When HgCd2SeS2 (space group Cmc21) is calculated with r²SCAN+rVV10, the phonon cut-off frequency ν_max is 290 cm^-1, the mean phonon frequency is 149 cm^-1, the ΘD from the first moment of the phonon DOS is 287 K, the largest gap in the vibrational density of states (VDOS) is 46 cm^-1, the zero-point vibrational energy is 27.8 meV per atom and the cv at 298 K is 0.248 J/(g K).
When ScWO4 (space group I41/a) is calculated with PET-MAD-S 1.6 (machine-learned potential), the mean atomic volume is 11 A^3/atom.
We ran DFT-r2SCAN on CuSi2Zr (space group P4/nmm) and found that its unscreened intraband plasma energy is 4.28 eV, its lowest bare plasma energy over all polarisations is 3.39 eV, its first (lowest) plasmon energy is 18.11 eV, its solar absorptivity of the opaque material is 45 %, its visible light transmission (VLT) through a 10 nm film is 22 % and its hyperbolic bandwidth is 0.00 eV.
We ran r²SCAN with HSE06 band edges on Tm on Ag's site in Ag2O3 (space group Fdd2) and found that its ZPL energy for hole capture by the 0 charge state is 0.96 eV, its Franck–Condon shift for hole capture at charge 0 is 0.15 eV and its peak emission energy Eem for hole capture at charge 0 (if radiative) is 0.81 eV.